We ran r2SCAN on Y$_{2}$ScZrP$_{4}$ (P2/m) and found that its number of 4d electrons per yttrium atom in filled states is 2.1, its number of 3d electrons per scandium atom in filled states is 1.8, its number of 4d electrons per zirconium atom in filled states is 2.9, its number of 3p electrons per phosphorus atom in filled states is 4.0 and its mean energy of the filled phosphorus 3p states measured from the Fermi level is -3.18 eV.
When Ti$_{3}$NbGa (P2$_{1}$/m) is calculated with r2SCAN, the number of 3d electrons per titanium atom in filled states is 2.9, the mean energy of the filled titanium 3d states measured from the Fermi level is -1.27 eV, the number of 4d electrons per niobium atom in filled states is 4.4, the mean energy of the filled niobium 4d states measured from the Fermi level is -1.60 eV, the number of 4s electrons per gallium atom in filled states is 1.2 and the mean energy of the filled gallium 4s states measured from the Fermi level is -6.87 eV.
We ran r2SCAN+rVV10 on HfGeTe (P4/nmm) and found that its number of 5d electrons per hafnium atom in filled states is 3.1, its number of 4s electrons per germanium atom in filled states is 1.3, its mean energy of the filled germanium 4s states measured from the Fermi level is -8.91 eV, its number of 4p electrons per germanium atom in filled states is 2.8, its number of 5s electrons per tellurium atom in filled states is 1.7 and its mean energy of the filled tellurium 5s states measured from the Fermi level is -11.71 eV.
When EuAg$_{2}$GeSe$_{4}$ (I222) is calculated with r2SCAN+rVV10, the number of 4d electrons per silver atom in filled states is 9.8, the Ag 4d-band center vs. VBM (occupied states) is -4.74 eV, the number of 5d electrons per europium atom in filled states is 1.3, the number of 4f electrons per europium atom in filled states is 7.0, the Eu 4f-band center vs. VBM (occupied states) is -0.22 eV and the number of 4s electrons per germanium atom in filled states is 1.3.
We ran r2SCAN on Mn$_{3}$Co$_{4}$Ge$_{6}$ (Cmm2) and found that its number of 3d electrons per manganese atom in filled states is 5.8, its mean energy of the filled manganese 3d states measured from the Fermi level is -2.79 eV, its number of 3d electrons per cobalt atom in filled states is 8.0, its mean energy of the filled cobalt 3d states measured from the Fermi level is -2.05 eV, its number of 4s electrons per germanium atom in filled states is 1.5 and its mean energy of the filled germanium 4s states measured from the Fermi level is -9.27 eV.
When Pu$_{2}$BrF$_{4}$ (R-3m) is calculated with r2SCAN+U, the number of 2p electrons per fluorine atom in filled states is 5.5 and the mean energy of the filled fluorine 2p states measured from the Fermi level is -7.71 eV.
We ran r2SCAN on Sc$_{4}$HfGa$_{5}$ (P4/mmm) and found that its number of 3d electrons per scandium atom in filled states is 1.9, its mean energy of the filled scandium 3d states measured from the Fermi level is -1.82 eV, its number of 5d electrons per hafnium atom in filled states is 3.1, its mean energy of the filled hafnium 5d states measured from the Fermi level is -2.22 eV, its number of 4s electrons per gallium atom in filled states is 1.2 and its mean energy of the filled gallium 4s states measured from the Fermi level is -6.67 eV.
We ran r2SCAN+rVV10 on BaSc$_{2}$Bi$_{2}$O (P4/mmm) and found that its number of 5p electrons per barium atom in filled states is 6.0, its mean energy of the filled barium 5p states measured from the Fermi level is -14.04 eV, its number of 3d electrons per scandium atom in filled states is 1.6, its mean energy of the filled scandium 3d states measured from the Fermi level is -2.67 eV, its number of 6s electrons per bismuth atom in filled states is 1.8 and its mean energy of the filled bismuth 6s states measured from the Fermi level is -10.59 eV.
We ran r2SCAN on Sr$_{3}$Si$_{8}$P$_{14}$ (P2$_{1}$/c) and found that its number of 3p electrons per silicon atom in filled states is 2.5, its number of 3p electrons per phosphorus atom in filled states is 3.8 and its P 3p-band center vs. VBM (occupied states) is -3.27 eV.
We ran r2SCAN on BaAuGa (P2$_{1}$3) and found that its number of 4p electrons per gallium atom in filled states is 2.8 and its mean energy of the filled gallium 4p states measured from the Fermi level is -2.15 eV.
We ran r2SCAN+rVV10 on TiS$_{2}$ (P6$_{3}$/mmc) and found that its number of 3d electrons per titanium atom in filled states is 2.6, its number of 3p electrons per sulfur atom in filled states is 4.5 and its S 3p-band center vs. VBM (occupied states) is -2.99 eV.
We ran r2SCAN+U on K$_{2}$HgPu$_{3}$O$_{12}$ (P-1) and found that its number of 3p electrons per potassium atom in filled states is 6.0, its K 3p-band center vs. VBM (occupied states) is -11.89 eV, its number of 5d electrons per mercury atom in filled states is 9.7, its Hg 5d-band center vs. VBM (occupied states) is -5.25 eV, its number of 6d electrons per plutonium atom in filled states is 1.6 and its Pu 6d-band center vs. VBM (occupied states) is -3.47 eV.
When CsBaNpO$_{4}$ (I4mm) is calculated with r2SCAN+U, the number of 5f electrons per neptunium atom in filled states is 3.7, the Np 5f-band center vs. VBM (occupied states) is -1.96 eV, the number of 2p electrons per oxygen atom in filled states is 4.8 and the O 2p-band center vs. VBM (occupied states) is -3.21 eV.
We ran r2SCAN on Mg$_{6}$IrPt$_{2}$ (P-3m1) and found that its number of 5d electrons per iridium atom in filled states is 8.8, its mean energy of the filled iridium 5d states measured from the Fermi level is -2.24 eV, its number of 5d electrons per platinum atom in filled states is 9.4 and its mean energy of the filled platinum 5d states measured from the Fermi level is -3.49 eV.
When La$_{2}$VAgN (P4/mmm) is calculated with r2SCAN, the number of 5d electrons per lanthanum atom in filled states is 2.1, the mean energy of the filled lanthanum 5d states measured from the Fermi level is -1.88 eV, the number of 4f electrons per lanthanum atom in filled states is 0.2, the mean energy of the filled lanthanum 4f states measured from the Fermi level is -1.96 eV, the number of 3d electrons per vanadium atom in filled states is 3.6 and the mean energy of the filled vanadium 3d states measured from the Fermi level is -1.64 eV.
We ran r2SCAN on CaInGe (C2/m) and found that its number of 4p electrons per germanium atom in filled states is 3.3 and its mean energy of the filled germanium 4p states measured from the Fermi level is -2.83 eV.
When Sc$_{3}$RuGa$_{3}$ (C2/m) is calculated with r2SCAN, the number of 4p electrons per gallium atom in filled states is 2.4 and the mean energy of the filled gallium 4p states measured from the Fermi level is -2.48 eV.
We ran r2SCAN+U on Ca4Mg3FeSi8O24 (P1) and found that its number of 3d electrons per iron atom in filled states is 6.2, its Fe 3d-band center vs. VBM (occupied states) is -3.26 eV, its number of 3p electrons per silicon atom in filled states is 0.9, its Si 3p-band center vs. VBM (occupied states) is -6.67 eV, its number of 2p electrons per oxygen atom in filled states is 5.2 and its O 2p-band center vs. VBM (occupied states) is -4.87 eV.
When CaRh$_{4}$Ga$_{2}$Si (R-3m) is calculated with r2SCAN, the number of 3p electrons per silicon atom in filled states is 2.5 and the mean energy of the filled silicon 3p states measured from the Fermi level is -4.89 eV.
When Pd$_{2}$Ag$_{6}$Au$_{3}$ (P-1) is calculated with r2SCAN, the number of 4d electrons per palladium atom in filled states is 9.5, the mean energy of the filled palladium 4d states measured from the Fermi level is -2.17 eV, the number of 4d electrons per silver atom in filled states is 9.9, the mean energy of the filled silver 4d states measured from the Fermi level is -4.63 eV, the number of 5d electrons per gold atom in filled states is 9.8 and the mean energy of the filled gold 5d states measured from the Fermi level is -4.28 eV.
We ran r2SCAN on Pu$_{3}$Pb (Pm-3m) and found that its number of 6d electrons per plutonium atom in filled states is 2.1, its mean energy of the filled plutonium 6d states measured from the Fermi level is -1.98 eV, its number of 5f electrons per plutonium atom in filled states is 5.4, its mean energy of the filled plutonium 5f states measured from the Fermi level is -1.22 eV, its number of 6s electrons per lead atom in filled states is 1.2 and its mean energy of the filled lead 6s states measured from the Fermi level is -8.89 eV.
We ran r2SCAN+U on CeHfF$_{7}$ (P2$_{1}$) and found that its number of 2p electrons per fluorine atom in filled states is 5.5 and its F 2p-band center vs. VBM (occupied states) is -5.73 eV.
We ran r2SCAN+rVV10 on BaSr$_{2}$SnN (P4/mmm) and found that its number of 2p electrons per nitrogen atom in filled states is 4.7 and its mean energy of the filled nitrogen 2p states measured from the Fermi level is -1.42 eV.
We ran r2SCAN+rVV10 on Cs2KZrCl6 (Fm-3m) and found that its number of 3p electrons per chlorine atom in filled states is 5.6 and its Cl 3p-band center vs. VBM (occupied states) is -5.18 eV.
We ran r2SCAN on Rb$_{2}$AgCl$_{2}$F$_{2}$ (I4/mmm) and found that its number of 2p electrons per fluorine atom in filled states is 5.7 and its mean energy of the filled fluorine 2p states measured from the Fermi level is -3.05 eV.
When ErPdGa (Pnma) is calculated with r2SCAN, the number of 4p electrons per gallium atom in filled states is 2.3 and the mean energy of the filled gallium 4p states measured from the Fermi level is -2.56 eV.
We ran r2SCAN+rVV10 on KScP$_{2}$Se$_{7}$ (C2) and found that its number of 3p electrons per potassium atom in filled states is 6.0, its K 3p-band center vs. VBM (occupied states) is -13.35 eV, its number of 3d electrons per scandium atom in filled states is 1.6, its Sc 3d-band center vs. VBM (occupied states) is -1.92 eV, its number of 3p electrons per phosphorus atom in filled states is 3.0 and its number of 4p electrons per selenium atom in filled states is 4.5.
We ran r2SCAN+U on Ba$_{2}$SrPuO$_{6}$ (P2$_{1}$/c) and found that its number of 5p electrons per barium atom in filled states is 5.9, its Ba 5p-band center vs. VBM (occupied states) is -11.47 eV, its number of 6d electrons per plutonium atom in filled states is 1.7, its Pu 6d-band center vs. VBM (occupied states) is -3.43 eV, its number of 5f electrons per plutonium atom in filled states is 4.7 and its Pu 5f-band center vs. VBM (occupied states) is -2.08 eV.
We ran r2SCAN on CsNi(SCN)$_{3}$ (P2$_{1}$/c) and found that its number of 2p electrons per nitrogen atom in filled states is 3.8, its N 2p-band center vs. VBM (occupied states) is -4.04 eV, its number of 3p electrons per sulfur atom in filled states is 4.3 and its S 3p-band center vs. VBM (occupied states) is -2.50 eV.
When Nb2W2Mo3 (C2/m) is calculated with r2SCAN, the number of 4d electrons per niobium atom in filled states is 4.2, the mean energy of the filled niobium 4d states measured from the Fermi level is -2.32 eV, the number of 5d electrons per tungsten atom in filled states is 4.8, the mean energy of the filled tungsten 5d states measured from the Fermi level is -2.63 eV, the number of 4d electrons per molybdenum atom in filled states is 5.2 and the mean energy of the filled molybdenum 4d states measured from the Fermi level is -2.55 eV.
We ran r2SCAN on YAgF4 (P4/mmm) and found that its number of 4d electrons per silver atom in filled states is 10, its Ag 4d-band center vs. VBM (occupied states) is -0.46 eV, its number of 4d electrons per yttrium atom in filled states is 0.9, its Y 4d-band center vs. VBM (occupied states) is -4.73 eV, its number of 2p electrons per fluorine atom in filled states is 5.6 and its F 2p-band center vs. VBM (occupied states) is -3.93 eV.
We ran r2SCAN+rVV10 on AuTlSb (Pna21) and found that its number of 5s electrons per antimony atom in filled states is 1.7, its mean energy of the filled antimony 5s states measured from the Fermi level is -9.45 eV, its number of 5p electrons per antimony atom in filled states is 3.4 and its mean energy of the filled antimony 5p states measured from the Fermi level is -3.29 eV.